Calculated properties

DFT (r2SCAN) predicts that silver selenide (Ag₂Se) (space group No. 63) has a mean net atomic charge of Ag from Bader analysis of 0.30 e and a mean net atomic charge of Se from Bader analysis of -0.60 e. r2SCAN+U gives TlNi(BO3)2 (space group R-3) a N_v at 300 K of 4.9e+19 per cm³, a splitting between the top valence band and the next same-spin band of 0.52 eV and a ΔE to VB top of opposite spin of 0.42 eV.